Computed values

Within r2SCAN+rVV10 shifted to the HSE06 gap, LaAgTeSe (space group No. 166) is found to have a theoretical onset above band gap of 0.24 eV, an onset of direct absorption at 10 per μm of 2.85 eV, a direct absorption at 589 nm of 0.00 per μm and an efficiency of an ideal solar cell 0.5 μm thick by direct absorption of 13.2 %.

Within r2SCAN+rVV10 with HSE06 band edges, R-3m PdCoO2(01-12) deposited on Pnnm OsAs2(001) (remark: this method failed a lab check: a barrier's change between two metals on one substrate) is found to have an electron barrier of 0.880 eV and a hole barrier of 0.374 eV.

Within r2SCAN+U, CoPtIrO6 (space group P-31c) is found to have a rms displacement at 298 K (Co, c) of 0.082 Å, a rms displacement at 298 K (Co, perpendicular to c) of 0.069 Å, a rms displacement at 298 K (Pt, c) of 0.063 Å, a rms displacement at 298 K (Pt, perpendicular to c) of 0.053 Å, a rms displacement at 298 K (Ir, c) of 0.064 Å and a rms displacement at 298 K (Ir, perpendicular to c) of 0.053 Å.

Within r2SCAN, MgCu2Zn3 (space group P63/mmc) is found to have an interband ε2 (0.5 eV) of 27, an interband ε2 (0.75 eV) of 29, an interband ε2 (1 eV) of 49, an interband ε2 (1.25 eV) of 47, an interband ε2 (1.5 eV) of 29 and an interband ε2 (2 eV) of 18.

Within r2SCAN, A15 Nb3Al (space group No. 223) is found to have a mean Bader charge (Nb) of 0.08 e and a mean Bader charge (Al) of -0.24 e.

Within r2SCAN, the Y 3d core level of X2-Y2SiO5 (space group C2/c) (reference: yttrium, in space group 194) is found to have a binding energy from the valence band top of 155.08 eV, a binding energy shift of -0.72 eV, an initial state part of the shift of -3.35 eV and a screening part of the shift of 2.63 eV.

Within PBEsol, Ga2Al2PSb2As (space group No. 5) (remark: doubtful) is found to have a mean electron mass of 0.13 m_e.

Fe11O16 (space group No. 6) was studied in HSE06, where its largest atomic moment equals 3.95 μB, its magnetisation equals 0.94 T and its lead of parallel spins over the best other order equals -167 meV per magnetic atom.

Mg2Te3O8(110) (space group No. 15) was studied in HSE06, as a correction to r2SCAN+rVV10 (remark: about 0.4 eV less on a face of like energy), where its surface ionisation energy by HSE06 at the most stable face equals 6.93 eV and its surface electron affinity by HSE06 equals 2.20 eV.

Within r2SCAN, MnSc3Se6 (space group No. 148) is found to have an energy above hull of 109 meV/atom, a cohesive energy of 4.61 eV/atom and a density of 4.60 g/cm³.

Within r2SCAN, Sc2CuAl3 (space group No. 166) is found to have a highest phonon frequency of 450 cm-1, a mean phonon frequency of 220 cm-1, a Debye temperature of the mean phonon frequency of 423 K, a widest phonon gap of 0 cm-1, a zero point energy of 41.0 meV/atom and an isochoric specific heat at 298 K of 0.576 J/(g K).

C2/c MgGeO3(110) with a Fm-3m Cu(100) overlayer, lattice match 2 was studied in r2SCAN+rVV10 (remark: this method failed a lab check: work of separation), where its work of separation equals 0.834 J/m².

P on S's site in SiS2 (space group P21/c) (site 4e at 0.25 0.14 0.49, in the growth that favours it most) was studied in r2SCAN+rVV10 with HSE06 band edges, where its formation energy with Fermi level in mid gap equals 1.28 eV.

Na3Y2PuTe6 (space group C2/m) was studied in r2SCAN+rVV10, where its electron density of states mass equals 12 m_e, its effective density of conduction states at 300 K equals 1e+21 per cm³, its distance to the next conduction band of its spin equals 0.00 eV, its hole mass equals 1.3 m_e, its hole density of states mass equals 1.3 m_e and its effective density of valence states at 300 K equals 3.8e+19 per cm³.

Within revPBE, LaIr2 (space group No. 227) is found to have an energy of formation of -0.7 eV/atom.

Within r2SCAN shifted to the HSE06 gap, NaB13C2 (space group No. 74) is found to have a refractive index at long wavelengths of 2.57, an electronic permittivity of 6.58, a refractive index at 589 nm of 2.66, a birefringence at long wavelengths of 0.156, a birefringence at 589 nm of 0.180 and a Abbe number of 23.